Calculated properties

According to r2SCAN, Sc2CuSbO6 (R3) has a ∂E_g/∂p of 14.1 meV/GPa, a calculated band gap volume deformation potential of -1.92 eV, a calculated derivative of the smallest direct gap with respect to ln V of -1.99 eV and an inverse volume compressibility of 137 GPa.
According to r2SCAN, Li3PS4 (Pmn21) has a ∂E_g/∂p of -11.9 meV/GPa, a calculated band gap volume deformation potential of 0.40 eV, a calculated derivative of the smallest direct gap with respect to ln V of 0.50 eV and an inverse volume compressibility of 33.7 GPa.
According to r2SCAN+U, MnHP2O7 (manganese(III) hydrogen diphosphate) (P2_1/c) has a ∂E_g/∂p of -3.3 meV/GPa, a calculated band gap volume deformation potential of 0.11 eV, a calculated derivative of the smallest direct gap with respect to ln V of 0.03 eV, a logarithmic volume derivative of the magnetic moment of 0.04 and an inverse volume compressibility of 34.3 GPa.
According to r2SCAN+rVV10, Ca5GeSe6 (C2/m) has a ∂E_g/∂p of -65.7 meV/GPa, a calculated band gap volume deformation potential of 3.63 eV, a calculated derivative of the smallest direct gap with respect to ln V of 3.33 eV and an inverse volume compressibility of 55.2 GPa.
At the r2SCAN level, Au3Cu4YO12 (Im-3) shows a ∂E_g/∂p of 3.6 meV/GPa, a calculated band gap volume deformation potential of -0.72 eV, a calculated derivative of the smallest direct gap with respect to ln V of -1.68 eV, a logarithmic volume derivative of the magnetic moment of 0.23 and an inverse volume compressibility of 200 GPa.
At the r2SCAN+rVV10 level, C2H8CaO6P2 (C2/c) shows a ∂E_g/∂p of 182 meV/GPa, a calculated band gap volume deformation potential of -3.23 eV, a calculated derivative of the smallest direct gap with respect to ln V of -3.89 eV and an inverse volume compressibility of 17.8 GPa.
According to r2SCAN, MgGaAlO4 (Imma) has a ∂E_g/∂p of 41.4 meV/GPa, a calculated band gap volume deformation potential of -8.42 eV, a calculated derivative of the smallest direct gap with respect to ln V of -8.37 eV and an inverse volume compressibility of 204 GPa.
At the r2SCAN level, Li3AlMo2O14As2 (P-1) shows a ∂E_g/∂p of 11.7 meV/GPa, a calculated band gap volume deformation potential of -0.93 eV, a calculated derivative of the smallest direct gap with respect to ln V of -0.93 eV and an inverse volume compressibility of 79.7 GPa.
According to r2SCAN+rVV10, YAlS3 (Ama2) has a ∂E_g/∂p of -200 meV/GPa, a calculated band gap volume deformation potential of 4.12 eV, a calculated derivative of the smallest direct gap with respect to ln V of 4.27 eV and an inverse volume compressibility of 20.6 GPa.
At the r2SCAN+rVV10 level, Ba3As4O (P2_1/c) shows a ∂E_g/∂p of 1.5 meV/GPa, a calculated band gap volume deformation potential of -0.05 eV, a calculated derivative of the smallest direct gap with respect to ln V of -0.54 eV and an inverse volume compressibility of 33.3 GPa.
At the r2SCAN level, double perovskite NbEuBa2O6 (Fm-3m) shows a ∂E_g/∂p of 8.7 meV/GPa, a calculated band gap volume deformation potential of -1.23 eV, a calculated derivative of the smallest direct gap with respect to ln V of -1.10 eV, a logarithmic volume derivative of the magnetic moment of 0.13 and an inverse volume compressibility of 141 GPa.
According to r2SCAN, NbMgYBaO6 (P1) has a ∂E_g/∂p of 10.9 meV/GPa, a calculated band gap volume deformation potential of -1.52 eV, a calculated derivative of the smallest direct gap with respect to ln V of -1.57 eV and an inverse volume compressibility of 139 GPa.
Experiment gives PbS (Fm-3m) a pressure slope of the gap of -91 meV/GPa (galena, B1 (rock-salt), 298 K) and a bulk modulus of 52.9 GPa. At the r2SCAN+rVV10 level, galena (PbS) (Fm-3m) shows a ∂E_g/∂p of -63.7 meV/GPa, a calculated band gap volume deformation potential of 3.86 eV, a calculated derivative of the smallest direct gap with respect to ln V of 3.86 eV and an inverse volume compressibility of 60.6 GPa.
According to r2SCAN, NdMnSbO (P4/nmm) (remark: 4f levels left out; 4f moments left out) has a ∂E_g/∂p of -7.8 meV/GPa, a calculated band gap volume deformation potential of 0.52 eV, a calculated derivative of the smallest direct gap with respect to ln V of 0.92 eV, a logarithmic volume derivative of the magnetic moment of 0.30 and an inverse volume compressibility of 66.4 GPa.
At the r2SCAN+rVV10 level, Cd3TeS2 (Fdd2) shows a ∂E_g/∂p of 46.0 meV/GPa, a calculated band gap volume deformation potential of -2.52 eV, a calculated derivative of the smallest direct gap with respect to ln V of -2.52 eV and an inverse volume compressibility of 54.7 GPa.
According to r2SCAN+U, CoNiGeO4 (Imma) has a ∂E_g/∂p of 18.8 meV/GPa, a calculated band gap volume deformation potential of -3.79 eV, a calculated derivative of the smallest direct gap with respect to ln V of -3.79 eV, a logarithmic volume derivative of the magnetic moment of 0.04 and an inverse volume compressibility of 202 GPa.